DFT results

We ran r2SCAN meta-GGA on LuUIr2 [Fm-3m] and found that its magnetic moment per formula unit is 2.23 μB. We ran r2SCAN meta-GGA on YZr2Co9 [R-3m] and found that its magnetic moment is 11.47 μB per formula unit. When NbS3-V [P21/m] is calculated with GGA-PBE, the magnetic moment per formula unit is 0.00 μB. We ran r2SCAN meta-GGA on YMnNi2 [R-3m] and found that its net magnetic moment per formula unit is 0.00 μB. When FeNiP [I-4m2] is calculated with r2SCAN meta-GGA, the total magnetic moment per formula unit is 0.00 μB. When YNi5P2 [Immm] is calculated with r2SCAN meta-GGA, the net magnetic moment per formula unit is 0.8 μB. We ran r2SCAN+rVV10 on BiTeI [Pnma] and found that its total magnetic moment is 0.00 μB/formula unit. We ran r2SCAN+U+rVV10 on KMnO2 [P21/m] and found that its magnetic moment per formula unit is 0.00 μB.